{"formula": "Zn5TeSe4", "sg": "I-4m2, #119", "xc": "DFT-r2SCAN", "Vzz at the Te nucleus [×10²¹ V/m²]": 9.39, "Te quadrupolar asymmetry parameter ηQ": 0.00}
{"formula": "CsK2LiH4", "sg": "Cmcm", "xc": "DFT-r2SCAN", "Vzz at the Cs nucleus [×10²¹ V/m²]": 5.63, "Cs quadrupolar asymmetry parameter ηQ": 0.83, "absolute value of the nuclear quadrupole coupling constant of cesium [MHz]": 0.467, "highest NQR transition frequency for Cs [MHz]": 0.093, "Vzz at the K nucleus [×10²¹ V/m²]": -0.78, "K quadrupolar asymmetry parameter ηQ": 0.82}
{"formula": "NaAuTe", "sg": "P6_3/mmc, #194", "xc": "r2SCAN+rVV10", "Vzz at the Na nucleus [×10²¹ V/m²]": 0.14, "Na quadrupolar asymmetry parameter ηQ": 0.00, "absolute value of the nuclear quadrupole coupling constant of sodium [MHz]": 0.357, "highest NQR transition frequency for Na [MHz]": 0.178, "Vzz at the Te nucleus [×10²¹ V/m²]": -41.4, "Te quadrupolar asymmetry parameter ηQ": 0.00}
{"formula": "PdCuIn4", "sg": "I422, #97", "xc": "DFT-r2SCAN", "Vzz at the Pd nucleus [×10²¹ V/m²]": -4.06, "Pd quadrupolar asymmetry parameter ηQ": 0.00, "absolute value of the nuclear quadrupole coupling constant of palladium [MHz]": 64.9, "highest NQR transition frequency for Pd [MHz]": 19.5, "Vzz at the Cu nucleus [×10²¹ V/m²]": -3.86, "Cu quadrupolar asymmetry parameter ηQ": 0.00}
{"formula": "NaTl5Br6", "sg": "C2/m, #12", "xc": "r2SCAN+rVV10", "Vzz at the Na nucleus [×10²¹ V/m²]": 0.34, "Na quadrupolar asymmetry parameter ηQ": 0.13, "absolute value of the nuclear quadrupole coupling constant of sodium [MHz]": 0.860, "highest NQR transition frequency for Na [MHz]": 0.431}
{"formula": "LaMn2CmO6", "sg": "Pmc2_1, #26", "xc": "r2SCAN+U", "Vzz at the La nucleus [×10²¹ V/m²]": -10.3, "La quadrupolar asymmetry parameter ηQ": 0.99, "absolute value of the nuclear quadrupole coupling constant of lanthanum [MHz]": 51.2, "highest NQR transition frequency for La [MHz]": 9.81, "Vzz at the Mn nucleus [×10²¹ V/m²]": -0.75, "Mn quadrupolar asymmetry parameter ηQ": 0.27}
{"formula": "Ba2YCoO5", "sg": "P21", "xc": "r2SCAN+U", "Vzz at the Y nucleus [×10²¹ V/m²]": 8.30, "Y quadrupolar asymmetry parameter ηQ": 0.38, "Vzz at the Co nucleus [×10²¹ V/m²]": 11.6, "Co quadrupolar asymmetry parameter ηQ": 0.84, "absolute value of the nuclear quadrupole coupling constant of cobalt [MHz]": 118, "highest NQR transition frequency for Co [MHz]": 23.4}
{"formula": "IOCl", "sg": "P2_1/c, #14", "xc": "r2SCAN+rVV10", "Vzz at the I nucleus [×10²¹ V/m²]": -175, "I quadrupolar asymmetry parameter ηQ": 0.17, "absolute value of the nuclear quadrupole coupling constant of iodine [MHz]": 2913, "highest NQR transition frequency for I [MHz]": 869, "Vzz at the Cl nucleus [×10²¹ V/m²]": 20.2, "Cl quadrupolar asymmetry parameter ηQ": 0.35}
{"formula": "Ca6ZrSe8", "sg": "Fm-3m", "xc": "r2SCAN+rVV10", "Vzz at the Ca nucleus [×10²¹ V/m²]": 0.47, "Ca quadrupolar asymmetry parameter ηQ": 0.12, "absolute value of the nuclear quadrupole coupling constant of calcium [MHz]": 0.466, "highest NQR transition frequency for Ca [MHz]": 0.100, "Vzz at the Zr nucleus [×10²¹ V/m²]": 0.00}
{"formula": "RbInZrBr6", "sg": "P-31c, #163", "xc": "r2SCAN+rVV10", "Vzz at the Rb nucleus [×10²¹ V/m²]": 1.44, "Rb quadrupolar asymmetry parameter ηQ": 0.00, "absolute value of the nuclear quadrupole coupling constant of rubidium [MHz]": 4.65, "highest NQR transition frequency for Rb [MHz]": 2.33, "Vzz at the In nucleus [×10²¹ V/m²]": 2.18, "In quadrupolar asymmetry parameter ηQ": 0.00}
{"formula": "Ac2InCrS6", "sg": "P2_1/c, #14", "xc": "DFT-r2SCAN", "Vzz at the In nucleus [×10²¹ V/m²]": 4.29, "In quadrupolar asymmetry parameter ηQ": 0.63, "absolute value of the nuclear quadrupole coupling constant of indium [MHz]": 80.1, "highest NQR transition frequency for In [MHz]": 12.9, "Vzz at the Cr nucleus [×10²¹ V/m²]": 2.24, "Cr quadrupolar asymmetry parameter ηQ": 0.16}
{"formula": "LaAuBi", "sg": "C2/m", "xc": "r2SCAN+rVV10", "Vzz at the La nucleus [×10²¹ V/m²]": -4.62, "La quadrupolar asymmetry parameter ηQ": 0.52, "absolute value of the nuclear quadrupole coupling constant of lanthanum [MHz]": 23.0, "highest NQR transition frequency for La [MHz]": 4.80, "Vzz at the Bi nucleus [×10²¹ V/m²]": -23.1, "Bi quadrupolar asymmetry parameter ηQ": 0.92}
{"formula": "Sc2Fe5GeB2", "sg": "P4/mbm", "xc": "DFT-r2SCAN", "Vzz at the Sc nucleus [×10²¹ V/m²]": 2.50, "Sc quadrupolar asymmetry parameter ηQ": 0.31, "absolute value of the nuclear quadrupole coupling constant of scandium [MHz]": 13.3, "highest NQR transition frequency for Sc [MHz]": 2.82, "Vzz at the Ge nucleus [×10²¹ V/m²]": 3.00, "Ge quadrupolar asymmetry parameter ηQ": 0.00}
{"formula": "ZrIr5Al4", "sg": "P4/mmm, #123", "xc": "DFT-r2SCAN", "Vzz at the Zr nucleus [×10²¹ V/m²]": -6.70, "Zr quadrupolar asymmetry parameter ηQ": 0.00, "absolute value of the nuclear quadrupole coupling constant of zirconium [MHz]": 28.5, "highest NQR transition frequency for Zr [MHz]": 8.55}
{"formula": "stannite-type copper iron tin selenide", "xc": "DFT-r2SCAN", "Vzz at the Sn nucleus [×10²¹ V/m²]": 1.06, "Sn quadrupolar asymmetry parameter ηQ": 0.16, "Vzz at the Se nucleus [×10²¹ V/m²]": 24.4, "Se quadrupolar asymmetry parameter ηQ": 0.04}
{"formula": "Mo2C", "sg": "P-3m1", "xc": "DFT-r2SCAN", "Vzz at the Mo nucleus [×10²¹ V/m²]": -3.54, "Mo quadrupolar asymmetry parameter ηQ": 0.00, "absolute value of the nuclear quadrupole coupling constant of molybdenum [MHz]": 1.88, "highest NQR transition frequency for Mo [MHz]": 0.565, "Vzz at the C nucleus [×10²¹ V/m²]": 0.01}